Crystal	Symmetry	Case	Theory	Calculated energy band gap [eV]	experimental value
RhPtBi2	P-3m1	-	OFR2	0.00	-
C$_{14}$H$_{14}$Cl$_{2}$N$_{2}$O$_{4}$	P$\bar{1}$, no. 2	-	HSE06	4.92	-
C$_{14}$H$_{18}$N$_{4}$O$_{3}$	P$\bar{1}$, no. 2	-	r2SCAN+rVV10	3.47	-
TaPO$_{5}$	P$\bar{4}$m2, no. 115	-	HSE06	3.58	-
MoLiO$_{2}$	R$\bar{3}$m, no. 166	-	HSE06	2.83	-
BiSnTe$_{3}$	P$\bar{3}$1m, no. 162	-	HSE06+D3(BJ)	0.46	-
SnPtSe4	C2/m	sheet, 3 layers	r2SCAN+rVV10	0.67	-
BeSe	P4/nmm	-	HSE06+D3	3.58	BeSe (F-43m): band gap 4.0 eV
strontium pyrotantalate	C2/m, no. 12	same cell size and shape as Sr$_{2}$Bi$_{2}$O$_{7}$	evGW0@r2SCAN	6.12	unstrained Sr2Ta2O7 (Cmcm): band gap 4.6 eV (powder)
Ir4InSb12	Im-3	-	r2SCAN	0.00	-
Fe$_{8}$ZrY$_{3}$	R3m, no. 160	-	r2SCAN	0.00	-
BiPSe$_{3}$	R3m, no. 160	under 3 GPa	Hartree-Fock	4.72	-
La$_{8}$Sb$_{3}$As$_{2}$S$_{3}$	C2/m, no. 12	-	r2SCAN	0.00	-
quasi-skutterudite Sn$_{13}$Ru$_{4}$Ce$_{3}$	-	-	r2SCAN	0.00	-
C$_{10}$H$_{4}$I$_{2}$O$_{3}$	P$\bar{1}$, no. 2	-	HSE06	3.03	-
cubic boron arsenide	F$\bar{4}$3m, no. 216	at the r²SCAN equilibrium geometry	an optimally tuned hybrid with spin-orbit coupling	1.87	band gap 1.82 eV (zincblende)
CaCl2-type tin dioxide	-	-	r2SCAN	1.73	SnO2 (rutile, P42/mnm): band gap 3.7 eV
NbGe	P213	(001) surface, 7.6 Å film	HSE06	0.00	-
Pb$_{3}$InPd$_{2}$	Fmm2, no. 42	-	optB88-vdW	0.00	-
Mn$_{2}$TiSe$_{6}$	P$\bar{3}$m1, no. 164	under 4 GPa	HSE12	0.00	-
Ag5(PO4)Se	P4/nmm	-	HSE06	1.35	-
SrZnPtO4	P2/m	-	PBEsol	1.52	-
NpH4I5	P1	-	HSE06	1.67	-
AgTl$_{3}$Rb$_{3}$Cl$_{8}$	C2/m, no. 12	-	HSE06	0.96	-
Ni$_{9}$Ge	Amm2, no. 38	-	r2SCAN	0.00	-
LiK$_{2}$I$_{2}$Br	Immm, no. 71	-	HSE12	5.24	-
Ru$_{4}$V$_{3}$Si	R$\bar{3}$m, no. 166	-	r2SCAN	0.00	-
Np$_{2}$LiK$_{3}$O$_{6}$	C2/m, no. 12	-	HSE06	3.33	-
Sr$_{2}$SbH	P4/nmm, no. 129	-	HSE06	1.45	-
C$_{12}$H$_{15}$Cl$_{3}$	P$\bar{1}$, no. 2	-	r2SCAN+rVV10	3.58	-
vanadium dioxyfluoride	Cc, no. 9	-	HSE06	3.31	-
CH$_{10}$Cl$_{3}$MnNO$_{2}$	P2$_{1}$/c, no. 14	-	HSE06	5.65	-